| Crystal | Symmetry | System | Method | Result |
|---|---|---|---|---|
| MgCo2Ge | Fm-3m, No. 225 | - | r²SCAN | largest atomic moment 0.90 μB; magnetisation 0.00 T; size of the spin polarisation at Fermi level 0.00 %; lead of parallel spins over the best other order -51 meV per magnetic atom |
| Co3Pt5 | P4/mmm, No. 123 | - | r²SCAN | thermal expansion at 300 K (a) 10.5 ppm/K; thermal expansion at 300 K (b) 10.5 ppm/K; thermal expansion at 300 K (c) 11.8 ppm/K |
| Sc3Se4 | R-3m, No. 166 | - | r²SCAN | shear modulus 20 GPa; Young's modulus 50 GPa |
| alpha″-Fe8N | - | neutral N vacancy, N-rich | r²SCAN | unrelaxed formation energy 1.57 eV; change of net moment 0.5 μB |